Calculated properties

C₁₀H₂₄CuN₄O₁₄ (P1̄) / HSE06 / theoretical minimum direct energy gap: 4.54 eV
ZnBe₃Se₄(310) slab (P4̄3m), terminated by Zn (out of ZnBeSe₂), with Se (out of Be₂Se₂), ZnBeSe (out of ZnBeSe₂), BeSe₂ (out of Be₂Se₂) and ZnBeSe₂ beneath, from the bulk band edges / HSE06 / CBM depth below vacuum: 1.96 eV
Sr4BiSe2 (Cmcm) / r²SCAN+rVV10 / volume: 35.2 Å3/atom
Zr₈C₃As₂N₃ (P3̄m1) / r²SCAN / N_4d(EF) of Zr in states/(eV·Zr atom): 0.33 / N_2p(EF) of C in states/(eV·C atom): 0.058 / N_4s(EF) of As in states/(eV·As atom): 0.009 / N_4p(EF) of As in states/(eV·As atom): 0.15 / N_2p(EF) of N in states/(eV·N atom): 0.064
Ca₂CuIn (P4/mmm), on the lattice of Ca2AgIn / r²SCAN-L / near-Fermi-level density of states (DOS, window half-width ≈ 0.2 eV): 0.699 states/eV per atom
Ca₄Ag₃In (R3̄m) / r²SCAN / shear modulus of elasticity: 21.9 GPa / E-modulus: 55.6 GPa / Poisson's ratio: 0.27 / ρ_calc: 4.81 g cm⁻³ / bulk modulus: 40.4 GPa / universal anisotropy index A^U: 0.34
triclinic bismuth tantalate, at 300 K / r²SCAN / a-axis lattice thermal conductivity: 2.0 W/m-K / κL along b: 1.8 W/m-K / κL,c: 2.4 W/m-K
Y2PdZnO6 (R-3) / WC / E_f: -2.20 eV atom⁻¹
RhPdB(010) slab (Fdd2), slab: large / RPBE / ΔE_ads(OH) at the RPBE level: -0.79 eV
Nb3Al2C (P4132) / r²SCAN / reflectivity for light of wavelength 450 nm: 49 % / reflectivity for light of wavelength 550 nm: 53 % / reflectivity for light of wavelength 633 nm: 58 % / reflectivity for light of wavelength 650 nm: 58 %
V₂TeSe₃ (Pm) / r²SCAN+rVV10 / 4p-projected electron count per Se site in the occupied bands: 4.4 / band center ε_4p − EF of occupied Se states: -3.22 eV
HfPtGe (Pnma) / HSE06 with spin–orbit coupling / intrinsic a-axis conductivity normalised by the relaxation time τ at 300 K: 15 ×10¹⁸ per Ω m s / intrinsic a-axis conductivity normalised by the relaxation time τ at 600 K: 16 ×10¹⁸ per Ω m s / intrinsic a-axis conductivity normalised by the relaxation time τ at 900 K: 19 ×10¹⁸ per Ω m s / conductivity-to-relaxation-time ratio (undoped, b direction, 300 K): 25 ×10¹⁸ per Ω m s / conductivity-to-relaxation-time ratio (undoped, b direction, 600 K): 30 ×10¹⁸ per Ω m s / conductivity-to-relaxation-time ratio (undoped, b direction, 900 K): 37 ×10¹⁸ per Ω m s
Y4PtIn (F-43m) / r²SCAN (remark: metallic, and in good metals electrons carry most of the heat) / bulk-to-shear modulus ratio: 2.30 / longitudinal sound velocity: 3.93 km s⁻¹ / shear wave velocity: 2.06 km s⁻¹ / mean sound velocity vm: 2.31 km s⁻¹ / Debye temp.: 228 K / minimum phonon thermal conductivity: 0.50 W/m-K
YIrIn4 (Pmma) / r²SCAN / 4d-projected electron count per Y site in the occupied bands: 2.0 / band center ε_4d − EF of occupied Y states: -2.78 eV / 5d-projected electron count per Ir site in the occupied bands: 8.1 / band center ε_5d − EF of occupied Ir states: -3.31 eV / 5s-projected electron count per In site in the occupied bands: 1.0 / band center ε_5s − EF of occupied In states: -6.58 eV
Mg₁₄HfNb (Amm2) / r²SCAN / Vzz at the Hf nucleus: -9.92 ×10²¹ V/m² / η of the EFG at Hf: 0.49 / size of the Hf NMR quadrupolar coupling CQ: 808 MHz / frequency of the uppermost Hf NQR line: 169 MHz / Vzz at the Nb nucleus: -1.20 ×10²¹ V/m² / η of the EFG at Nb: 0.56
Na₅AuBr₂Cl₂ (C2/m) / HSE06 / volume: 25.4 Å3/atom
BaSn₇S₈ (Cm), temperature: 600, bands: hse06, carriers: holes, doping: 19 / r²SCAN's bands fitted to HSE06's (with spin-orbit coupling) / HSE06+SOC band gap of the bands used: 1.43 eV
CaCu3(P2O7)2 (P21/c) / r²SCAN+U / E_f: -2.19 eV atom⁻¹
TlMgMnBr5 (C2/c) / HSE06 / theoretical VBM–CBM gap: 4.70 eV
InAlSe₂ (P1̄) / HSE06 / theoretical VBM–CBM gap: 0.91 eV
Ce3In (Pm-3m), dilute Nb solute / r²SCAN (remark: it replaces Ce; with a chemical potential of -0.15 eV for the replaced atom) / solution energy relative to the elemental solute: 1.09 eV
HfWMn₂ (P4/mmm) / r²SCAN / real permittivity ε′ at 633 nm: 16 / dielectric loss factor ε″ at 633 nm wavelength: 37
Sc₆PS₅ (C2/m) / r²SCAN / N_3d(EF) of Sc in states/(eV·Sc atom): 0.76 / N_3p(EF) of P in states/(eV·P atom): 0.048 / N_3p(EF) of S in states/(eV·S atom): 0.059
ScMgNi₅ (P1) / r²SCAN (remark: the magnetic order is undecided) / largest local moment: 0.40 Bohr magnetons / spin polarization ratio at the Fermi energy (absolute value): 40 % / energy of the lowest non-ferromagnetic order relative to the ferromagnetic state: 2 meV per magnetic atom